Simulation summary

According to r²SCAN, La3Zn11 [Immm, No. 71] has a reflectance (450 nm) of 65 %, a reflectance (550 nm) of 65 %, a reflectance (633 nm) of 64 % and a reflectance (650 nm) of 63 %.

According to r²SCAN, RuB (ruthenium monoboride) [I41md, No. 109] has a reflectance (450 nm) of 51 %, a reflectance (550 nm) of 50 %, a reflectance (633 nm) of 47 % and a reflectance (650 nm) of 47 %.